Calculated properties

Q: What does r2SCAN+rVV10 give for SrSbSe3 (space group P212121)?
A: The volume is 27.5 Å³/atom.